Computed values

[r²SCAN] ErBi2O4Br in P4/mmm: isochoric heat capacity (50 K) = 52.8 J/(mol K), isochoric heat capacity (100 K) = 96.8 J/(mol K), isochoric heat capacity (200 K) = 147.2 J/(mol K), isochoric heat capacity (298 K) = 170.4 J/(mol K), isochoric heat capacity (600 K) = 191.2 J/(mol K), isochoric heat capacity (1000 K) = 196.8 J/(mol K)
[r2SCAN+U] Ba2CoTeO6 in Fm-3m: isochoric heat capacity (50 K) = 39 J/(mol K), isochoric heat capacity (100 K) = 100 J/(mol K), isochoric heat capacity (200 K) = 170 J/(mol K), isochoric heat capacity (298 K) = 204 J/(mol K), isochoric heat capacity (600 K) = 236 J/(mol K), isochoric heat capacity (1000 K) = 244 J/(mol K)
[r²SCAN] chalcopyrite Ga0.5Al0.5As in I-42d: isochoric heat capacity (50 K) = 11.6 J/(mol K), isochoric heat capacity (100 K) = 26.0 J/(mol K), isochoric heat capacity (200 K) = 40.4 J/(mol K), isochoric heat capacity (298 K) = 45.0 J/(mol K), isochoric heat capacity (600 K) = 48.6 J/(mol K), isochoric heat capacity (1000 K) = 49.4 J/(mol K)
[r2SCAN+U] NiU2O6 in P321: isochoric heat capacity (50 K) = 29.7 J/(mol K), isochoric heat capacity (100 K) = 81.0 J/(mol K), isochoric heat capacity (200 K) = 152.1 J/(mol K), isochoric heat capacity (298 K) = 183.6 J/(mol K), isochoric heat capacity (600 K) = 212.4 J/(mol K), isochoric heat capacity (1000 K) = 219.6 J/(mol K)
[r²SCAN] Sr2Ca2P2O in I4/mmm: isochoric heat capacity (50 K) = 43.4 J/(mol K), isochoric heat capacity (100 K) = 99.4 J/(mol K), isochoric heat capacity (200 K) = 144.9 J/(mol K), isochoric heat capacity (298 K) = 159.6 J/(mol K), isochoric heat capacity (600 K) = 170.8 J/(mol K), isochoric heat capacity (1000 K) = 172.9 J/(mol K)
[r2SCAN+U] Cs4CaNi3F12 in R-3m: isochoric heat capacity (50 K) = 128 J/(mol K), isochoric heat capacity (100 K) = 264 J/(mol K), isochoric heat capacity (200 K) = 398 J/(mol K), isochoric heat capacity (298 K) = 446 J/(mol K), isochoric heat capacity (600 K) = 484 J/(mol K), isochoric heat capacity (1000 K) = 494 J/(mol K)
[r²SCAN] Ca3MgS4 in P4/mmm: isochoric heat capacity (50 K) = 37.6 J/(mol K), isochoric heat capacity (100 K) = 107.2 J/(mol K), isochoric heat capacity (200 K) = 166.4 J/(mol K), isochoric heat capacity (298 K) = 183.2 J/(mol K), isochoric heat capacity (600 K) = 195.2 J/(mol K), isochoric heat capacity (1000 K) = 198.4 J/(mol K)
[r2SCAN+rVV10] BaSr3Sb2O in I4mm: isochoric heat capacity (50 K) = 80.5 J/(mol K), isochoric heat capacity (100 K) = 131.6 J/(mol K), isochoric heat capacity (200 K) = 159.6 J/(mol K), isochoric heat capacity (298 K) = 167.3 J/(mol K), isochoric heat capacity (600 K) = 172.9 J/(mol K), isochoric heat capacity (1000 K) = 173.6 J/(mol K)